Q: What does r²SCAN give for CuHg₂InTe₄ in #8?
A: The unit cell volume (16 atoms) is 524.9 Å³.

Q: What does PET-OMat-S (machine-learned potential) give for Mg₂Zn₃S₂Te₃ in #160?
A: The volume of the unit cell (hexagonal axes) is 817.4 Å³ and the number of atoms in the cell is 30.

Q: What does r²SCAN give for Mg₅In₆ in #12?
A: The unit cell volume is 524.7 Å³ and the number of formula units Z is 2.

Task: estimate the PBE result for rock-salt strontium monotelluride.
Answer: cell volume (8 atoms) 303.8 Å³ and volume per atom 37.98 Å³